We ran GGA-PBE on SrIn2As2 (strontium indium arsenide) (P6_3/mmc) and found that its volume of the conventional unit cell (Z = 2) is 293.4 Å³ and its volume per atom is 29.34 Å³.

When AsSBr (P21/m) is calculated with rVV10, the volume of the unit cell is 155.4 Å³ and the number of atoms in the cell is 6.

When MgGaSbTe (R3m) is calculated with r2SCAN+rVV10, the volume of the conventional unit cell (hexagonal axes, 12 atoms) is 371.6 Å³.

We ran GGA-PBE on BaCaF4 (barium calcium fluoride) (R-3m) and found that its unit cell volume (hexagonal axes) is 304.2 Å³, its number of atoms in the cell is 18 and its volume per atom is 16.90 Å³.

We ran HSE on PdZn7 intermetallic (Fm-3m) and found that its volume of the unit cell is 463.2 Å³ and its number of atoms in the cell is 32.

When CsMnZrF7 (cesium manganese zirconium fluoride) (Cmcm) is calculated with PBE+U, the unit cell volume (Z = 4) is 658.0 Å³.

When Bi2Sn2Te4S (Cm) is calculated with SevenNet-l3i5 (machine-learned potential), the unit cell volume (18 atoms) is 618.7 Å³.

When ThOsSi3 (thorium osmium silicide) (I4mm) is calculated with r²SCAN, the unit cell volume is 179.1 Å³ and the number of formula units Z is 2.

We ran PBE+D3(BJ) on W2NbTaS4Se4 (P-6m2) and found that its volume of the unit cell (12 atoms) is 231.0 Å³ and its volume per atom is 19.25 Å³.

When LaAlGe (I41md) is calculated with DFT-LDA, the cell volume V (12 atoms) is 267.0 Å³.

We ran r²SCAN on hexagonal FeGe and found that its cell volume V (Z = 3) is 87.84 Å³.

When Ni3Pt7B (nickel platinum boride) (P3m1) is calculated with r²SCAN, the unit cell volume (Z = 1) is 150.0 Å³ and the volume per atom is 13.64 Å³.